We ran revTPSS on AgLuS2 (#166) and found that its volume of the conventional unit cell (hexagonal axes) is 227.8 Å³ and its number of formula units Z is 3.
We ran vdW-DF3-opt1 on ordered Ga0.25Al0.75N (#38) and found that its unit cell volume (16 atoms) is 172.4 Å³ and its volume per atom is 10.77 Å³.
We ran r²SCAN on Ru5Ir4 (#139) and found that its unit cell volume (Z = 2) is 248.7 Å³ and its volume per atom is 13.82 Å³.
We ran vdW-DF3-opt2 on HfPt2S6 (#148) and found that its unit cell volume (hexagonal axes, Z = 3) is 540.6 Å³.